At the PBEsol level, Pd2Si [No. 139] shows a frequency of the lowest Γ-point optical mode (negative values denote imaginary frequencies) of 100.5 cm⁻¹, an αV/3 (300 K) of 11.54 ppm/K, a Grüneisen coefficient at a temperature of 300 K of 2.304, a heat capacity at constant pressure (300 K) of 71.97 J/(mol K) and an entropy at 298.15 K of 99.72 J/(mol K). In the lab, Pd2Si (P-62m) shows a linear thermal expansion coefficient of 15.5 10⁻⁶/K.
At the PET-OMat, harmonic, on a structure that the potential relaxed and DFT didn't level, V2BaSb2 [No. 2] shows a MLIP ratio of the top to the bottom of the first phonon gap (1 if gapless) of 1, a vibrational zero-point energy calculated with a machine learning force field of 26.5 meV per atom and a MLIP vibrational entropy S_vib at 298 K of 200.0 J/(mol K).
According to r2SCAN+U+rVV10, LiCr3Cl8 [R-3m] has an E above hull of 25 meV per atom, a N(EF) of 0.76 per eV per atom, a γ_band of 21.5 mJ/(mol K²) and a volumetric mass density of 2.91 g/cm³.
At the r²SCAN level, CuPt3Mn [No. 63] shows an E above hull of 32 meV per atom, a cohesive energy of the solid of 5.24 eV/atom, a N(EF) of 0.48 per eV per atom, a γ_band of 5.65 mJ/(mol K²), a volumetric mass density of 16.36 g/cm³ and a ΔEf with SOC of -0.390 eV/atom.
According to r²SCAN, Ti4Ir3Zn [Fmmm] has an E above hull of 37 meV per atom, a cohesive energy of the solid of 5.96 eV/atom, a N(EF) of 0.81 per eV per atom, a γ_band of 15.36 mJ/(mol K²), a volumetric mass density of 11.61 g/cm³ and a ΔEf with SOC of -0.759 eV/atom.
At the r²SCAN level, MoZnMg2N4 [No. 121] shows a heat capacity at constant volume (50 K) of 16.0 J/(mol K), a heat capacity at constant volume (100 K) of 52.0 J/(mol K), a heat capacity at constant volume (200 K) of 109.6 J/(mol K), a heat capacity at constant volume (298 K) of 143.2 J/(mol K), a heat capacity at constant volume (600 K) of 181.6 J/(mol K) and a heat capacity at constant volume (1000 K) of 192.8 J/(mol K).
At the r²SCAN level, V4HfS8 [No. 194] shows a heat capacity at constant volume (50 K) of 39 J/(mol K), a heat capacity at constant volume (100 K) of 125 J/(mol K), a heat capacity at constant volume (200 K) of 238 J/(mol K), a heat capacity at constant volume (298 K) of 280 J/(mol K), a heat capacity at constant volume (600 K) of 312 J/(mol K) and a heat capacity at constant volume (1000 K) of 320 J/(mol K).
At the PBEsol+DMFT level, MnMo2 [No. 139] (remark: not the ground state) shows an electronic specific heat coefficient of 37.26 mJ/(mol K²).
At the r²SCAN level, RhNi14Fe [No. 38] shows an E above hull of 32 meV per atom, a cohesive energy of the solid of 4.71 eV/atom, a N(EF) of 1.02 per eV per atom, a γ_band of 38.4 mJ/(mol K²) and a volumetric mass density of 9.34 g/cm³.
At the first-order quasi-harmonic phonons in HSE06 (with r2SCAN's k-mesh correction) level, ordered MgSiAs1.5P0.5 [No. 5] shows an orientationally averaged CLTE at T = 300 K calculated with HSE06 of 4.2 ppm/K, a linear expansion coefficient α averaged over 300–1000 K with the HSE06 hybrid functional of 5.0 ppm/K, a HSE06-calculated mean Grüneisen constant at 300 K of 0.53, a (∂P/∂T)_V at 300 K (HSE06) of 0.84 MPa/K, a B_Reuss at 300 K from HSE06 of 66.8 GPa and a HSE06 isobaric heat capacity at 300 K of 87.2 J/(mol K).
At the r²SCAN level, zinc-blende SiGe [F-43m] (at 3 GPa) shows an αV/3 (300 K) of 3.399 ppm/K, a Grüneisen coefficient at a temperature of 300 K of 0.584, a heat capacity at constant pressure (300 K) of 42.38 J/(mol K) and an entropy at 298.15 K of 48.24 J/(mol K).
At the r²SCAN level, ScLa [No. 63] shows an E above hull of 70 meV per atom, a cohesive energy of the solid of 3.91 eV/atom, a N(EF) of 0.56 per eV per atom, a γ_band of 2.66 mJ/(mol K²) and a volumetric mass density of 4.79 g/cm³.
According to a learned potential, harmonic, on a structure that the potential relaxed and DFT didn't, ordered BaHf0.5Zr0.5Pd2 [No. 123] has a MLIP ratio of the top to the bottom of the first phonon gap (1 if gapless) of 1.06, a vibrational zero-point energy calculated with a machine learning force field of 18.7 meV per atom and a MLIP vibrational entropy S_vib at 298 K of 181.6 J/(mol K).
At the r2SCAN+U level, VInCaF6 [No. 149] shows a heat capacity at constant volume (50 K) of 61.2 J/(mol K), a heat capacity at constant volume (100 K) of 110.7 J/(mol K), a heat capacity at constant volume (200 K) of 171.0 J/(mol K), a heat capacity at constant volume (298 K) of 196.2 J/(mol K), a heat capacity at constant volume (600 K) of 216.9 J/(mol K) and a heat capacity at constant volume (1000 K) of 221.4 J/(mol K).
At the PBEsol+DMFT level, PtCrHf2 [No. 123] shows an electronic specific heat coefficient of 11.480 mJ/(mol K²).
At the r²SCAN level, PdRh2Mg3YGd2 [No. 38] shows an E above hull of 0.0 meV per atom, a cohesive energy of the solid of 4.23 eV/atom, a N(EF) of 0.67 per eV per atom, a γ_band of 14.22 mJ/(mol K²) and a volumetric mass density of 6.91 g/cm³.
According to r²SCAN, Sc2MgSe4 spinel has a S_vib at 50 K of 24.5 J/(mol K), a S_vib at 100 K of 79.1 J/(mol K), a S_vib at 200 K of 171.5 J/(mol K), a S_vib at 298 K of 235.2 J/(mol K), a S_vib at 600 K of 352.8 J/(mol K) and a S_vib at 1000 K of 441.0 J/(mol K).
At the r²SCAN level, InRuSc3 [No. 69] shows an E above hull of 88 meV per atom, a cohesive energy of the solid of 4.62 eV/atom, a N(EF) of 0.56 per eV per atom, a γ_band of 6.60 mJ/(mol K²) and a volumetric mass density of 5.47 g/cm³.
According to r2SCAN, harmonic, LuBi3O6 [R-3] has an edge wavenumber ratio ν_high/ν_low for the first gap in the r2SCAN lattice vibration spectrum (1 in the absence of a gap) of 1.1, a zero-point energy (r2SCAN) of 48.8 meV per atom and a S_vib(298 K, r2SCAN) of 289 J/(mol K).
According to r²SCAN, In6Ba11O3 [No. 140] has an E above hull of 0.0 meV per atom, a cohesive energy of the solid of 3.48 eV/atom, a N(EF) of 0.66 per eV per atom, a γ_band of 31.0 mJ/(mol K²) and a volumetric mass density of 5.56 g/cm³.
At the PBEsol+DMFT level, Ag2NiGd3 [No. 123] shows an electronic specific heat coefficient of 11.754 mJ/(mol K²).
At the r²SCAN level, stannite-type SnCdCu2Se4 shows a S_vib at 50 K of 53.6 J/(mol K), a S_vib at 100 K of 132.0 J/(mol K), a S_vib at 200 K of 248.0 J/(mol K), a S_vib at 298 K of 322.4 J/(mol K), a S_vib at 600 K of 459.2 J/(mol K) and a S_vib at 1000 K of 560.0 J/(mol K).
According to r2SCAN+rVV10, C2H3K2O5P [No. 14] has a heat capacity at constant volume (50 K) of 46 J/(mol K), a heat capacity at constant volume (100 K) of 95 J/(mol K), a heat capacity at constant volume (200 K) of 144 J/(mol K), a heat capacity at constant volume (298 K) of 178 J/(mol K), a heat capacity at constant volume (600 K) of 243 J/(mol K) and a heat capacity at constant volume (1000 K) of 281 J/(mol K).
According to r2SCAN+DMFT at 600 K with a fixed double counting, Be4Ni3Co [No. 146] has a magnetic-ion PDOS normalized to the total DOS at the poorer DMFT gap edge (0 when the gap is absent or determined by a wide band) of 0.00 % and an electronic heat capacity coefficient by DMFT of 9.6 mJ/(mol K²).